DFT-r2SCAN run on bcc Ag finished: unit-cell volume = 34.89 Å³, number of atoms in the cell = 2
DFT (LDA) run on BaS2 (Immm, #71) finished: unit cell volume (6 atoms) = 169.5 Å³
DFT (LDA) run on GaBNP (P-6m2, #187) finished: volume of the conventional unit cell = 57.75 Å³, number of formula units Z = 1
PET-OMATPES (a learned potential that was trained on r²SCAN), at its own relaxed structure and not DFT's run on CaC2 (I4/mmm, #139) finished: cell volume (Z = 2) = 95.88 Å³, volume per atom = 15.98 Å³
SevenNet-0 (machine-learned potential) run on BaCaNb2O6 (P4/mmm) finished: unit cell volume = 138.0 Å³, number of atoms in the cell = 10
DFT-r2SCAN run on MgGeN2 (Cm) finished: volume of the unit cell = 188.5 Å³, number of atoms in the cell = 16
PBE+D3(BJ) run on HfSSe (P21/m) finished: cell volume = 138.1 Å³, number of formula units Z = 2
r²SCAN+rVV10 run on GaN (P42/mnm) finished: cell volume V (8 atoms) = 95.07 Å³
DFT-PBEsol run on ordered Cd0.75Zn0.25S0.75Te0.25 (P3m1, #156) finished: unit-cell volume (8 atoms) = 203.3 Å³
r²SCAN+D3(BJ) run on Pt3PdTe8 (R-3m, #166) finished: volume of the unit cell (hexagonal axes) = 966.1 Å³, number of formula units Z = 3, volume per atom = 26.83 Å³
DFT-r2SCAN run on YGe2OBr3 (P-3m1, #164) finished: cell volume (Z = 2) = 370.9 Å³
PET-OMAD-S (machine-learned potential) run on PbCd3S4 (Cm, #8) finished: unit cell volume = 404.3 Å³, number of formula units Z = 2, volume per atom = 25.27 Å³
r²SCAN+D4 run on LaS3 (Cmcm, #63) finished: unit-cell volume (Z = 4) = 354.4 Å³
DFT-r2SCAN run on Sc3Ag3Sb4 (I-43d, #220) finished: unit-cell volume = 902.0 Å³, number of formula units Z = 4, volume per atom = 22.55 Å³
SevenNet-0 (machine-learned potential) run on NbMoPt6 (P-6m2, #187) finished: unit cell volume (Z = 1) = 126.8 Å³
DFT-PBEsol run on MoTa2W3 (P2/m, #10) finished: volume of the conventional unit cell = 96.91 Å³, number of formula units Z = 1, volume per atom = 16.15 Å³
MACE-MPA-0 (machine-learned potential) run on CeSeH (P63/mmc, #194) finished: unit cell volume = 110.3 Å³, number of atoms in the cell = 6, volume per atom = 18.39 Å³
DFT-r2SCAN run on SrCu2Al3 (P6/mmm, #191) finished: unit cell volume = 107.4 Å³, number of atoms in the cell = 6
r²SCAN+rVV10 run on K2Fe3CuAs4 (Ima2) finished: unit cell volume (Z = 4) = 835.2 Å³
optB88-vdW run on Sc2H2IBr3 (P3m1, #156) finished: unit cell volume (Z = 1) = 165.0 Å³
DFT-PBE run on MgZn5O6 (P3m1, #156) finished: volume of the unit cell = 147.7 Å³, number of formula units Z = 1
DFT-r2SCAN run on Y3TlZnP4 (P-43m) finished: unit cell volume (Z = 1) = 271.7 Å³
rMS-RPBEl run on Zr2Bi (I4/mmm, #139) finished: volume of the unit cell = 285.6 Å³, number of atoms in the cell = 12
PET-OMat-S+D3(BJ) (machine-learned potential) run on BiSbSe3 (R3m) finished: unit-cell volume (hexagonal axes, Z = 3) = 410.5 Å³
DFT-r2SCAN run on CoBe4B (F-43m, #216) finished: cell volume = 176.4 Å³, number of formula units Z = 4, volume per atom = 7.350 Å³
DFT-PBEsol run on InGa2As3 (Cmc21, #36) finished: volume of the conventional unit cell (Z = 4) = 586.6 Å³
DFT-r2SCAN run on Sr3Ir8Ge7Si (Amm2, #38) finished: volume of the unit cell (38 atoms) = 705.3 Å³, volume per atom = 18.56 Å³
DFT-HSE06 run on GaAl7P2As6 (Pm) finished: unit cell volume (16 atoms) = 355.5 Å³, volume per atom = 22.22 Å³
DFT-r2SCAN run on Ca4Si2O7F2 (P21/c, #14) finished: cell volume V = 812.4 Å³, number of atoms in the cell = 60
DFT-r2SCAN run on WRh4 (I4/m, #87) finished: unit cell volume = 140.6 Å³, number of formula units Z = 2
DFT-r2SCAN run on SrNi3O6 (Cmcm, #63) finished: unit cell volume (40 atoms) = 486.4 Å³
DFT-HSE06 run on K2NiF4-type Ca2SiO4 finished: unit cell volume (14 atoms) = 147.9 Å³